compound & symmetry & case & functional & remark & result \\
\hline
TlLiHPO$_{3}$ & C2 & P vacancy & r2SCAN+rVV10 with HSE06 band edges & - & zero phonon line (electron capture at charge 0) 3.07 eV; relaxation energy (electron capture at charge 0) 1.83 eV; emission peak if radiative (electron capture at charge 0) 1.24 eV; emission width at 300 K (electron capture at charge 0) 0.93 eV \\
GeAsSe & Pnna & N on the Se site & r2SCAN+rVV10 with HSE06 band edges & - & zero phonon line (electron capture at charge 0) 1.51 eV; relaxation energy (electron capture at charge 0) 0.28 eV; mean phonon energy (electron capture at charge 0) 30 meV; lower bound on the Huang Rhys factor (electron capture at charge 0) 9.4; classical barrier to nonradiative capture (electron capture at charge 0) 1.32 eV; emission peak if radiative (electron capture at charge 0) 1.22 eV \\
zircon-type ScPO$_{4}$ & - & Al on the Sc site & r2SCAN with HSE06 band edges & further charges may be stable & zero phonon line (electron capture at charge +1) 5.93 eV; relaxation energy (electron capture at charge +1) 1.20 eV; mean phonon energy (electron capture at charge +1) 82 meV; lower bound on the Huang Rhys factor (electron capture at charge +1) 14.6; classical barrier to nonradiative capture (electron capture at charge +1) 4.66 eV; emission peak if radiative (electron capture at charge +1) 4.73 eV \\
CsNaTe & P4/nmm & interstitial H & r2SCAN+rVV10 with HSE06 band edges & - & zero phonon line (electron capture at charge 0) 1.82 eV; relaxation energy (electron capture at charge 0) 2.00 eV \\
AlGaZn$_{3}$Se$_{6}$ & R3 & Se vacancy, Wyckoff position 3a (0, 0, 0.29) & r2SCAN with HSE06 band edges & further charges may be stable & zero phonon line (hole capture at charge +1) 1.66 eV; relaxation energy (hole capture at charge +1) 1.66 eV; mean phonon energy (hole capture at charge +1) 14 meV; lower bound on the Huang Rhys factor (hole capture at charge +1) 119.0; classical barrier to nonradiative capture (hole capture at charge +1) 0.00 eV \\
PdSeO$_{4}$ & C2/c & Cl on the O site, Wyckoff site 8f, x = 0.02, y = 0.23, z = 0.08 & r2SCAN with HSE06 band edges & - & zero phonon line (electron capture at charge 0) 1.71 eV; relaxation energy (electron capture at charge 0) 0.38 eV; mean phonon energy (electron capture at charge 0) 45 meV; emission peak if radiative (electron capture at charge 0) 1.32 eV; emission width at 300 K (electron capture at charge 0) 0.37 eV \\
ordered ZnSe$_{0.8}$S$_{0.2}$ & R3m & S vacancy & r2SCAN with HSE06 band edges & further charges may be stable & zero phonon line (electron capture at charge +1) 1.60 eV; relaxation energy (electron capture at charge +1) 1.24 eV; mean phonon energy (electron capture at charge +1) 12 meV; lower bound on the Huang Rhys factor (electron capture at charge +1) 102.1; classical barrier to nonradiative capture (electron capture at charge +1) 0.03 eV \\
ordered Mg$_{0.5}$Zn$_{0.5}$Se & P$\bar{4}$m2 & Zn vacancy & r2SCAN+rVV10 with HSE06 band edges & - & zero phonon line (electron capture at charge -1) 1.46 eV; relaxation energy (electron capture at charge -1) 0.48 eV; mean phonon energy (electron capture at charge -1) 26 meV; lower bound on the Huang Rhys factor (electron capture at charge -1) 18.2; classical barrier to nonradiative capture (electron capture at charge -1) 0.50 eV; emission peak if radiative (electron capture at charge -1) 0.98 eV \\
AlGaZnO$_{4}$ & Imma & Al vacancy & r2SCAN with HSE06 band edges & - & zero phonon line (electron capture at charge -2) 2.29 eV; relaxation energy (electron capture at charge -2) 1.08 eV; mean phonon energy (electron capture at charge -2) 62 meV; lower bound on the Huang Rhys factor (electron capture at charge -2) 17.3; classical barrier to nonradiative capture (electron capture at charge -2) 0.34 eV; emission peak if radiative (electron capture at charge -2) 1.22 eV \\
CoSbS$_{3}$ & Pnma & Ni on the Sb site & r2SCAN with HSE06 band edges & - & zero phonon line (electron capture at charge 0) 0.84 eV; relaxation energy (electron capture at charge 0) 0.27 eV; mean phonon energy (electron capture at charge 0) 30 meV; classical barrier to nonradiative capture (electron capture at charge 0) 0.30 eV; emission peak if radiative (electron capture at charge 0) 0.57 eV; emission width at 300 K (electron capture at charge 0) 0.29 eV \\
KB21H18 & C2 & H vacancy, site 4c at 0.24 0.78 0.23 & r2SCAN with HSE06 band edges & - & zero phonon line (hole capture at charge 0) 2.92 eV; relaxation energy (hole capture at charge 0) 1.18 eV; mean phonon energy (hole capture at charge 0) 62 meV; lower bound on the Huang Rhys factor (hole capture at charge 0) 19.0; classical barrier to nonradiative capture (hole capture at charge 0) 0.64 eV; emission peak if radiative (hole capture at charge 0) 1.74 eV \\
Ca$_{4}$LaO$_{10}$B$_{3}$ & Cm & Li on the Ca site, Wyckoff 4b, (x, y, z) = (0.13, 0.32, 0.34) & r2SCAN with HSE06 band edges & further charges may be stable & zero phonon line (electron capture at charge 0) 4.67 eV; relaxation energy (electron capture at charge 0) 1.38 eV; mean phonon energy (electron capture at charge 0) 79 meV; classical barrier to nonradiative capture (electron capture at charge 0) 1.96 eV; emission peak if radiative (electron capture at charge 0) 3.29 eV; emission width at 300 K (electron capture at charge 0) 0.81 eV \\